DFT results

crystal, space group, method, remark, result
rock-salt SnS, Fm-3m, RPBE, -, conventional cell volume (Z = 4) 207.6 Å³; volume per atom 25.95 Å³
Y11Ni4Al9, Cmmm, r2SCAN, -, unit cell volume 1036 Å³; number of formula units Z 2
ScTi3Si2, Fmm2, PBEsol, -, cell volume (24 atoms) 386.4 Å³; volume per atom 16.10 Å³
CuTa2W5, Pm, HSE03, -, cell volume V (Z = 1) 127.5 Å³; volume per atom 15.94 Å³
Li6NBr3, Fm-3m, PBEsol, -, conventional cell volume (Z = 4) 700.1 Å³
HgCd2S2Se, R3m, r²SCAN+D3(BJ)-ATM, -, "unit-cell volume (hexagonal axes, Z = 3) 475.4 Å³"
Na2VS2F, C2/m, MACE-MPA-0 (machine-learned potential), -, unit cell volume 201.4 Å³; number of atoms in the cell 12
Fr2CsTe2, R-3m, r²SCAN+rVV10, -, unit cell volume (hexagonal axes) 1552 Å³; number of atoms in the cell 30
Co3Si3Ge, Cm, SG4, -, volume of the conventional unit cell (14 atoms) 175.5 Å³; volume per atom 12.54 Å³
CrSnO4, P21/c, r2SCAN, -, volume of the conventional unit cell 128.8 Å³; number of formula units Z 2
Au7Ge, Fm-3m, HSE06, -, unit cell volume 565.0 Å³; number of atoms in the cell 32; volume per atom 17.66 Å³
GdIrPt, P4122, r2SCAN, -, cell volume V (12 atoms) 221.4 Å³
Li4Sc2O5, Cmmm, r2SCAN, -, volume of the conventional unit cell 224.8 Å³; number of formula units Z 2
Ba2Sr2Se3Te, I4/mmm, PET-OMAD-S (machine-learned potential), -, conventional cell volume (16 atoms) 552.3 Å³; volume per atom 34.52 Å³
CdSnAs2, R-3m, PBE, -, "unit-cell volume (hexagonal axes, Z = 3) 280.7 Å³"
Cs2K4SeS2, P-3m1, HSE06, -, unit cell volume 352.9 Å³; number of formula units Z 1
Sr2CuInO3S, P4/nmm, AM05, -, cell volume V 257.2 Å³; number of formula units Z 2
Bi2Se2S, P-3m1, r2SCAN, -, volume of the conventional unit cell (Z = 1) 147.9 Å³
wurtzite-stannite Ag2HgGeS4, -, MACE-MPA-0 (machine-learned potential), -, unit cell volume 383.1 Å³; number of atoms in the cell 16
Cs2FeCdSi6N6, Fm-3m, PBE, -, unit cell volume (Z = 4) 1810 Å³; volume per atom 28.29 Å³
W4S7Se, Pm, PET-OMAD-S+D3(BJ) (machine-learned potential), -, unit-cell volume 202.0 Å³; number of formula units Z 1; volume per atom 16.83 Å³
Ti2NiPt2CuAl2, P-4m2, r2SCAN, -, unit cell volume 112.8 Å³; number of atoms in the cell 8; volume per atom 14.10 Å³
NaLiZnTe2, P3m1, PBEsol, -, cell volume V (5 atoms) 127.8 Å³; volume per atom 25.55 Å³
CsAs4O6Cl, P6/mmm, r²SCAN+rVV10, -, unit cell volume 225.4 Å³; number of atoms in the cell 12; volume per atom 18.78 Å³
ordered Sn0.25Si0.75, C2/m, GFN1-xTB (tight binding), -, cell volume V (16 atoms) 384.0 Å³
Zn3CdC4N8, R-3m, r2SCAN, -, unit cell volume (hexagonal axes) 540.7 Å³; number of atoms in the cell 48
3R-MoSe2, R3m, LDA, -, "volume of the conventional unit cell (hexagonal axes, Z = 3) 176.1 Å³"
Nb3WO8, C2/m, MACE-MPA-0 (machine-learned potential), doubtful: it relaxed to a cell whose proportions differ from the given one's by over 8%, unit cell volume (Z = 2) 299.3 Å³
Sc2CrAuC, P4/mmm, r2SCAN, -, volume of the conventional unit cell (Z = 1) 80.65 Å³; volume per atom 16.13 Å³
W, Im-3m, LDA, -, conventional cell volume 30.78 Å³; number of atoms in the cell 2; volume per atom 15.39 Å³
AgCd2GaS4, I-42m, PBEsol, -, cell volume V 366.3 Å³; number of formula units Z 2
AlSe, R-3m, PET-OMAD-S+D3(BJ) (machine-learned potential), -, "volume of the conventional unit cell (hexagonal axes, 12 atoms) 280.5 Å³"